Calculated properties

IrLu3O7 (P2_1/m) was studied in r²SCAN, where its electron effective mass m_e* along the a direction equals 2.7 mₑ, its electron effective mass along [010] equals 2.8 mₑ and its m_e* (⊥ ab) equals 45 mₑ.

marcasite-type RuP2 (Pnnm) was studied in r²SCAN, where its electron effective mass m_e* along the a direction equals 0.44 mₑ, its m_e* along c equals 0.76 mₑ and its electron effective mass along [010] equals 1.6 mₑ.

Within r²SCAN, PdK3F6 (P2_1/c) is found to have a m_e* at 2° from the ab-plane normal of 9.5 mₑ, an electron effective mass along [010] of 18 mₑ and an electron effective mass along a direction 2° from [100] of 22 mₑ.

Cs3Ca2H7 (Cmmm) was studied in r2SCAN+rVV10, where its m_e* along c equals 0.47 mₑ, its electron effective mass m_e* along the a direction equals 0.49 mₑ and its electron effective mass along [010] equals 2.1 mₑ.

ZrNa2Se3 (C2/m) was studied in r²SCAN, where its electron mass in a direction 21° away from the perpendicular to the b–c plane equals 0.62 mₑ, its electron effective mass along [010] equals 0.81 mₑ and its effective mass m_n* for electrons 21° away from the c axis equals 1.3 mₑ.

PaK2I2Br4 (C2/m) was studied in r2SCAN+rVV10, where its electron mass in a direction 19° away from the perpendicular to the b–c plane equals 6.2 mₑ, its electron effective mass along [010] equals 12 mₑ and its effective mass m_n* for electrons 19° away from the c axis equals 18 mₑ.

Cu3Na3As2 (R-3m) was studied in r²SCAN, where its effective mass of electrons in the (001) plane equals 0.13 mₑ and its m_e* along c equals 1.4 mₑ.

Within r2SCAN+U+rVV10, VCs2Br4 (I4/mmm) is found to have an effective mass of electrons in the (001) plane of 1.0 mₑ.

Within r2SCAN+rVV10, CrPSe3 (P-1) is found to have an electron effective mass along a direction 12° from [11−1] of 0.85 mₑ, an electron effective mass along a direction 25° from [100] of 1.1 mₑ and an effective electron mass along a direction 18° from [010] of 2.1 mₑ.

rhodium vanadate (Cmcm) was studied in r²SCAN, where its m_e* along c equals 1.0 mₑ, its electron effective mass along [010] equals 1.6 mₑ and its electron effective mass m_e* along the a direction equals 6.0 mₑ.

Within r2SCAN+U, Co2ZrGe4O12 (P4/nbm) is found to have an effective mass of electrons in the (001) plane of 0.48 mₑ and a m_e* along c of 0.54 mₑ.

NbRbCl6 (R-3) was studied in r2SCAN+rVV10, where its effective mass of electrons in the (001) plane equals 3.7 mₑ and its m_e* along c equals 4.2 mₑ.

Within r2SCAN+rVV10, lead selenide (Cm) is found to have a m_e* (⊥ ab) of 0.23 mₑ, an electron effective mass m_e* along the a direction of 0.35 mₑ and an electron effective mass along [010] of 0.42 mₑ. In the lab, PbSe (Fm-3m) shows an electron mass of 0.07 m_e (300 K).

ZnBa2F6 (P2_1/c) was studied in r²SCAN, where its electron effective mass along a direction 18° from [10−1] equals 0.52 mₑ and its effective mass of electrons in the plane perpendicular to that direction equals 0.54 mₑ.

Within r²SCAN, Tl2ZnPdF6 (P4/mmm) is found to have an effective mass of electrons in the (001) plane of 9.4 mₑ.

Ta2K3AsS11 (Cc) was studied in r²SCAN, where its electron effective mass along a direction 10° from [10−1] equals 0.96 mₑ, its electron effective mass along a direction 13° from [101] equals 3.4 mₑ and its electron effective mass along [010] equals 10 mₑ.

SrVF7 (P21/m) was studied in r²SCAN, where its m_e* along c equals 19 mₑ and its electron effective mass along [010] equals 42 mₑ.

manganese(III) arsenate (Pnma) was studied in r2SCAN+U, where its electron effective mass along [010] equals 0.71 mₑ, its electron effective mass m_e* along the a direction equals 3.1 mₑ and its m_e* along c equals 10 mₑ.

Within r²SCAN, CaTaAsO6 (P-31c) is found to have an effective mass of electrons in the (001) plane of 0.66 mₑ and a m_e* along c of 3.4 mₑ.

Bi2Na3SbS6 (C2/m) was studied in r²SCAN, where its electron effective mass along [010] equals 0.20 mₑ, its electron effective mass along a direction 23° from [101] equals 0.21 mₑ and its electron effective mass along a direction 19° from [10−1] equals 3.2 mₑ.

Within r2SCAN+U, Co3OF5 (Pmn2_1) is found to have an electron effective mass along [010] of 11 mₑ and a m_e* along c of 11 mₑ.

C12H14N2O4Zn (P-1) was studied in r2SCAN+rVV10, where its electron effective mass along a direction 2° from [100] equals 2.5 mₑ, its electron effective mass m* along a direction tilted 19° from the reciprocal axis b* equals 12 mₑ and its electron effective mass along a direction 16° from [01−1] equals 39 mₑ.

Within r2SCAN+rVV10, C26H30N4O9 (C2) is found to have an electron effective mass along [010] of 5.5 mₑ.

Within r2SCAN+rVV10, IrHBr4 (C2/c) is found to have an effective electron mass m*_e (∥ [101]) of 0.57 mₑ, an electron effective mass along a direction 4° from [10−1] of 10 mₑ and an electron effective mass along [010] of 11 mₑ.

Within r2SCAN+rVV10, ZnSr2SbAs (Cmc2_1) is found to have an electron effective mass along [010] of 0.15 mₑ, a m_e* along c of 0.17 mₑ and an electron effective mass m_e* along the a direction of 0.18 mₑ.

V3OF11 (P1) was studied in r2SCAN+U+rVV10, where its electron effective mass along [010] equals 3.9 mₑ.

Within r2SCAN+rVV10, TmSI (Pmmn) is found to have an electron effective mass m_e* along the a direction of 0.42 mₑ, an electron effective mass along [010] of 1.2 mₑ and a m_e* along c of 1.9 mₑ.

Er2Te4SO14 (P-1) was studied in r²SCAN, where its electron effective mass along a direction 18° from [101] equals 1.8 mₑ, its effective electron mass along a direction 15° from [010] equals 2.2 mₑ and its electron mass in a direction 20° away from the perpendicular to the b–c plane equals 6.2 mₑ.

CdDyTlCl6 (P-31c) was studied in r2SCAN+rVV10, where its effective mass of electrons in the (001) plane equals 0.62 mₑ and its m_e* along c equals 1.5 mₑ.

BiHoK2S4 (P2/m) was studied in r2SCAN+rVV10, where its electron effective mass along [010] equals 0.24 mₑ, its electron effective mass along a direction 5° from [100] equals 0.53 mₑ and its m_e* at 5° from the ab-plane normal equals 3.1 mₑ.

CeNa3Sb2S6 (C2/m) was studied in r²SCAN, where its electron effective mass m_e* along the a direction equals 1.2 mₑ, its electron effective mass along [010] equals 1.4 mₑ and its m_e* (⊥ ab) equals 8.1 mₑ.

Within r²SCAN, HfCr2MnS6 (R3) is found to have an effective mass of electrons in the (001) plane of 1.2 mₑ and a m_e* along c of 1.5 mₑ.